Computed values

Si(110) surface (space group C2/m), 10.8 Å film, hydrogen-capped by r2SCAN+rVV10 → surface energy relative to the bulk and H2 molecules 0.171 J/m²